DFT results

With r2SCAN + spin-orbit coupling, we obtain for filled skutterudite ThFe4P12 a SOC-induced valence-band spin splitting of 0.00 meV, a spin-splitting coefficient αVB of 0.00 eV Å, a conduction-band spin splitting Δc of 0.00 meV and a spin-splitting parameter α of the conduction band of 0.00 eV Å. Calculations on Ge1 Sn2 Te3 [Pm, monoclinic] with r2SCAN + spin-orbit coupling yield a SOC-induced valence-band spin splitting of 77 meV, a spin-splitting coefficient αVB of 2.3 eV Å, a conduction-band spin splitting Δc of 67 meV and a spin-splitting parameter α of the conduction band of 1.8 eV Å. Calculations on Al14 Ca12 O33 [I-4, tetragonal] with r2SCAN + spin-orbit coupling yield a SOC-induced valence-band spin splitting of 0.00 meV and a conduction-band spin splitting Δc of 0.00 meV. With r2SCAN + spin-orbit coupling, we obtain for Mg1 O9 Zr4 [C2/m, monoclinic] a SOC-induced valence-band spin splitting of 0.00 meV, a spin-splitting coefficient αVB of 0.00 eV Å, a conduction-band spin splitting Δc of 0.00 meV and a spin-splitting parameter α of the conduction band of 0.00 eV Å. With r2SCAN + spin-orbit coupling, we obtain for K4SnO3 [Pbca] a SOC-induced valence-band spin splitting of 0.00 meV, a spin-splitting coefficient αVB of 0.00 eV Å, a conduction-band spin splitting Δc of 0.00 meV and a spin-splitting parameter α of the conduction band of 0.00 eV Å. With r2SCAN + spin-orbit coupling, we obtain for Ca2PbGeCl8 [P2/m] a SOC-induced valence-band spin splitting of 0.00 meV, a spin-splitting coefficient αVB of 0.00 eV Å, a conduction-band spin splitting Δc of 0.00 meV and a spin-splitting parameter α of the conduction band of 0.00 eV Å. With r2SCAN + spin-orbit coupling, we obtain for Ge3 Se2 Te1 [P3m1, trigonal] a SOC-induced valence-band spin splitting of 180 meV, a conduction-band spin splitting Δc of 35 meV and a spin-splitting parameter α of the conduction band of 0.79 eV Å. Calculations on In1 Li2 O4 Sc1 [P2/m, monoclinic] with r2SCAN + spin-orbit coupling yield a SOC-induced valence-band spin splitting of 0.00 meV, a spin-splitting coefficient αVB of 0.00 eV Å, a conduction-band spin splitting Δc of 0.00 meV and a spin-splitting parameter α of the conduction band of 0.00 eV Å. With r2SCAN + spin-orbit coupling, we obtain for HgZrF6 [Fm-3m] a SOC-induced valence-band spin splitting of 0.00 meV, a spin-splitting coefficient αVB of 0.00 eV Å, a conduction-band spin splitting Δc of 0.00 meV and a spin-splitting parameter α of the conduction band of 0.00 eV Å. With r2SCAN + spin-orbit coupling, we obtain for Np1 O6 Ti1 Tl1 [P312, trigonal] a SOC-induced valence-band spin splitting of 430 meV and a conduction-band spin splitting Δc of 74 meV. With r2SCAN + spin-orbit coupling, we obtain for PdC10N2H10Cl6 [P-1] a SOC-induced valence-band spin splitting of 0.00 meV, a spin-splitting coefficient αVB of 0.00 eV Å, a conduction-band spin splitting Δc of 0.00 meV and a spin-splitting parameter α of the conduction band of 0.00 eV Å. Calculations on C13H10BrN3O [P-1] with r2SCAN + spin-orbit coupling yield a SOC-induced valence-band spin splitting of 0.00 meV, a spin-splitting coefficient αVB of 0.00 eV Å, a conduction-band spin splitting Δc of 0.00 meV and a spin-splitting parameter α of the conduction band of 0.00 eV Å. With r2SCAN + spin-orbit coupling, we obtain for Bi1 In1 O6 Sn1 [P42nm, tetragonal] a SOC-induced valence-band spin splitting of 0.00 meV and a conduction-band spin splitting Δc of 0.00 meV. With r2SCAN + spin-orbit coupling, we obtain for ZnIBr [Ima2] a SOC-induced valence-band spin splitting of 0.00 meV, a spin-splitting coefficient αVB of 0.11 eV Å, a conduction-band spin splitting Δc of 0.00 meV and a spin-splitting parameter α of the conduction band of 0.08 eV Å. With r2SCAN + spin-orbit coupling, we obtain for B6 Ga1 O18 Sc1 Sr6 [R-3, rhombohedral] a SOC-induced valence-band spin splitting of 0.00 meV, a spin-splitting coefficient αVB of 0.00 eV Å, a conduction-band spin splitting Δc of 0.00 meV and a spin-splitting parameter α of the conduction band of 0.00 eV Å. Calculations on Pt2 Sb2 Sc1 Y1 [Pm, monoclinic] with r2SCAN + spin-orbit coupling yield a SOC-induced valence-band spin splitting of 0.00 meV, a spin-splitting coefficient αVB of 0.06 eV Å, a conduction-band spin splitting Δc of 12 meV and a spin-splitting parameter α of the conduction band of 0.21 eV Å. With r2SCAN + spin-orbit coupling, we obtain for F5 O2 Sb3 [P2/c, monoclinic] a SOC-induced valence-band spin splitting of 0.00 meV, a spin-splitting coefficient αVB of 0.00 eV Å, a conduction-band spin splitting Δc of 0.00 meV and a spin-splitting parameter α of the conduction band of 0.00 eV Å. With r2SCAN + spin-orbit coupling, we obtain for post-perovskite CaSnO3 a SOC-induced valence-band spin splitting of 0.00 meV, a spin-splitting coefficient αVB of 0.00 eV Å, a conduction-band spin splitting Δc of 0.00 meV and a spin-splitting parameter α of the conduction band of 0.00 eV Å. With r2SCAN + spin-orbit coupling, we obtain for Rb6PbBr8 [R-3] a SOC-induced valence-band spin splitting of 0.00 meV, a spin-splitting coefficient αVB of 0.00 eV Å, a conduction-band spin splitting Δc of 0.00 meV and a spin-splitting parameter α of the conduction band of 0.00 eV Å. Calculations on La1 Na1 O6 Ti2 [R3, rhombohedral] with r2SCAN + spin-orbit coupling yield a SOC-induced valence-band spin splitting of 0.00 meV, a conduction-band spin splitting Δc of 8 meV and a spin-splitting parameter α of the conduction band of 0.20 eV Å. Calculations on C6H4BrCu2N5 [Cc] with r2SCAN + spin-orbit coupling yield a SOC-induced valence-band spin splitting of 29 meV, a spin-splitting coefficient αVB of 0.18 eV Å and a conduction-band spin splitting Δc of 0.00 meV. Calculations on Ag1 Ga1 S1 Te1 [I212121, orthorhombic] with r2SCAN + spin-orbit coupling yield a SOC-induced valence-band spin splitting of 5 meV, a spin-splitting coefficient αVB of 0.19 eV Å, a conduction-band spin splitting Δc of 0.00 meV and a spin-splitting parameter α of the conduction band of 0.06 eV Å. Calculations on Mg2 N4 Si1 Ti1 [Pmn21, orthorhombic] with r2SCAN + spin-orbit coupling yield a SOC-induced valence-band spin splitting of 0.00 meV, a conduction-band spin splitting Δc of 0.00 meV and a spin-splitting parameter α of the conduction band of 0.06 eV Å. With r2SCAN + spin-orbit coupling, we obtain for C10H8Cl3N3OS [P-1, triclinic] a SOC-induced valence-band spin splitting of 0.00 meV, a spin-splitting coefficient αVB of 0.00 eV Å, a conduction-band spin splitting Δc of 0.00 meV and a spin-splitting parameter α of the conduction band of 0.00 eV Å.